Calculated properties

* VAu [No. 123]: DFT-PBE magnetic moment 0.00 μB per formula unit
* LiMnFeO4 [No. 74]: DFT-PBE total spin moment per formula unit 2.00 μB
* TiNb3S6 [No. 182]: DFT (LDA) magnetic moment per formula unit 1.0 μB
* Lu2TiNbO7 [No. 63]: DFT-HSE06 (remark: another spin order may be lower) magnetic moment 1.00 μB/formula unit
* CeFe3CoGe [No. 156]: r2SCAN+rVV10 total moment μ_tot 0.00 μB per formula unit
* C16H9MnO6 [No. 2]: r2SCAN+rVV10 net magnetic moment 0.00 μB/formula unit
* B2 burnt lime: r2SCAN0 magnetic moment 0.00 μB/formula unit
* CuRhRuO4 [No. 74]: DFT-r2SCAN total magnetic moment per formula unit 2.00 μB
* gallium(III) arsenate (GaAsO4) [No. 14]: r2SCAN+rVV10 magnetic moment per formula unit 0.00 μB
* Zr2O3Se [No. 11]: DFT-r2SCAN total moment μ_tot 0.00 μB per formula unit
* YScNi [No. 62]: DFT-r2SCAN total magnetic moment per formula unit 0.00 μ_B
* Ra3Fe2AmO9 [P-3m1]: r2SCAN+U net magnetic moment 0.00 μB per formula unit
* BeAlB [No. 189]: DFT-PBE total spin moment 0.00 μB per formula unit
* Cu3AsTe4 [I-42m]: DFT-r2SCAN total magnetic moment per formula unit 0.00 μ_B
* Cu4TiS4 [No. 121]: DFT-r2SCAN total magnetic moment per formula unit 0.00 μ_B
* ilmenite-type sodium manganese trichloride: PBEsol+SOC (remark: other calculations of this phase find no net moment) magnetic moment 5.00 μB/formula unit
* Pb2Zr2Ni3O8 [No. 139]: DFT (LDA) total magnetic moment 0.00 μB/formula unit
* Mn5Fe6Si [No. 71]: DFT-r2SCAN (remark: another spin order may be lower) magnetic moment 22.60 μB per formula unit
* MoTlOCl4 [No. 5]: rev-vdW-DF2 (remark: another spin order may be lower) total magnetic moment 1.00 μB/formula unit
* CsAgTe [No. 194]: r2SCAN+rVV10 total magnetic moment per formula unit 0.00 μB
* Ca2ZrN2 [No. 164]: DFT-r2SCAN total moment μ_tot 0.00 μB per formula unit
* TlTaSe3 [No. 186]: DFT-HSE06 magnetic moment 0.00 μB per formula unit
* LaCo2AsN [Cmcm]: WC (remark: other calculations of this phase find no net moment) net magnetic moment 1.61 μB/formula unit
* GdFe6Tl6 [Immm]: PBE+U (remark: another spin order may be lower) total magnetic moment per formula unit 6.85 μB
* Ti3VGa2N2 [No. 156]: DFT-r2SCAN total spin moment 0.00 μB per formula unit
* CePtSb [No. 216]: DFT-r2SCAN (remark: the magnetic order is undecided) net magnetic moment 0.00 μB/formula unit
* SrTiN2 [P4/nmm]: DFT-HSE06 magnetic moment 0.00 μB/formula unit
* Y5CdTe4 [No. 87]: r2SCAN+rVV10 magnetic moment 0.00 μB/formula unit
* vanadium(IV) fluoride (VF4) [No. 14]: PBEsol+SOC (remark: other calculations of this phase find no net moment) total moment μ_tot 1.00 μB per formula unit
* Zn12As2S15 [No. 8]: r2SCAN+rVV10 magnetic moment 0.00 μB/formula unit
* inverse spinel magnesium ferrite [No. 74]: PBE0 magnetic moment per formula unit 0.00 μB
* Al17P6 [No. 115]: DFT-r2SCAN magnetic moment per formula unit 0.00 μB